Calculated properties

r²SCAN predicts that a-Hf25.2Al9.8O65 (remark: a learned potential made the glass) has a static dielectric constant ε0 of 17.173.

r²SCAN predicts that a-Si26.3Zr7O66.7 (remark: a learned potential made the glass) has a static dielectric constant ε0 of 5.46.

r²SCAN gives a-GeSbTeSe (atomic ratio Ge:Sb:Te:Se = 29:24:10:37) (remark: a learned potential made the glass) a static dielectric constant ε0 of 27.417.

r²SCAN predicts that a-Sn27.6Zn6Hf1.8O64.7 (remark: a learned potential made the glass) has a static dielectric constant ε0 of 15.614.

r²SCAN gives a-Hf25.5Lu5.6Al3.8O65.1 (remark: a learned potential made the glass) a static dielectric constant ε0 of 16.5.

r²SCAN predicts that amorphous Ta76Lu13Sc11 oxide (remark: a learned potential made the glass) has a static dielectric constant ε0 of 16.808.

r²SCAN predicts that a-GeAsTeSe (atomic ratio Ge:As:Te:Se = 20:20:27:33) (remark: a learned potential made the glass) has a static dielectric constant ε0 of 13.723.

r²SCAN predicts that amorphous Si74Mg19B7 oxide (remark: a learned potential made the glass) has a static dielectric constant ε0 of 4.521.

r²SCAN gives Zr0.7Al0.12Nb0.1Si0.08O1.99 glass (remark: a learned potential made the glass) a static dielectric constant ε0 of 20.696.

r²SCAN gives a-Al19Hf17.5O63.5 (remark: a learned potential made the glass) a static dielectric constant ε0 of 13.044.

r²SCAN gives a-Hf20.3Zr13O66.7 (remark: a learned potential made the glass) a static dielectric constant ε0 of 20.588.

r²SCAN predicts that amorphous Hf42Zr39Al19 oxide (remark: a learned potential made the glass) has a static dielectric constant ε0 of 20.711.

r2SCAN+rVV10 gives a-SiTeSe (atomic ratio Si:Te:Se = 25:15:60) (remark: a learned potential made the glass) a static dielectric constant ε0 of 7.72.

r²SCAN predicts that a-Ta13Al12.3Zr8O66.8 (remark: a learned potential made the glass) has a static dielectric constant ε0 of 14.410.

r²SCAN gives a-GaTeSe (atomic ratio Ga:Te:Se = 27:59:14) (remark: a learned potential made the glass) a static dielectric constant ε0 of 21.262.

r²SCAN predicts that a-Ta26.8Hf2O71.1 (remark: a learned potential made the glass) has a static dielectric constant ε0 of 20.209.

r²SCAN predicts that a-Hf18.3Zr10.7Si4.3O66.7 (remark: a learned potential made the glass) has a static dielectric constant ε0 of 17.857.

r²SCAN predicts that a-SnSe (atomic ratio Sn:Se = 13:87) (remark: a learned potential made the glass) has a static dielectric constant ε0 of 9.379.

r²SCAN predicts that amorphous Al41Ca27Ge21Si11 oxide (remark: a learned potential made the glass) has a static dielectric constant ε0 of 9.046.

r²SCAN predicts that a-Si–Sr–O–N (26.4 at.% Si, 15.5 at.% Sr, 37.8 at.% O and 20.3 at.% N) (remark: a learned potential made the glass) has a static dielectric constant ε0 of 10.4.

r²SCAN gives a-GeAsTeSe (atomic ratio Ge:As:Te:Se = 31:18:24:27) (remark: a learned potential made the glass) a static dielectric constant ε0 of 16.335.

r²SCAN gives a-Sn26.9Zn6.5Ga2.5O64.1 (remark: a learned potential made the glass) a static dielectric constant ε0 of 13.993.

r²SCAN predicts that amorphous Ge29Sb17Se30Te24 (remark: a learned potential made the glass) has a static dielectric constant ε0 of 29.202.

r²SCAN predicts that a-Ta17.9Ge6.4Hf6.1O69.7 (remark: a learned potential made the glass) has a static dielectric constant ε0 of 13.750.